First-principles data

With r²SCAN, we obtain for AuCu8Ni3Mn4 [No. 38] a current spin polarization along the optimal direction of 37 %, a largest altermagnetic band splitting of 0.57 eV and an average altermagnetic spin splitting of 0.097 eV.
With r2SCAN+U, we obtain for V2GaO4 [No. 141] a current spin polarization along the optimal direction of 85 %, a largest altermagnetic band splitting of 0.88 eV and an average altermagnetic spin splitting of 0.095 eV.
Calculations on FeMnN [No. 31] with r²SCAN (remark: not an altermagnet) yield a current spin polarization along the optimal direction of 0.00 %, a largest altermagnetic band splitting of 0.00 eV and an average altermagnetic spin splitting of 0.000 eV.